DFT results

At the r²SCAN level, BaSrPdH6 (space group Aea2, No. 41) shows a net magnetic moment of 0.00 μB per formula unit.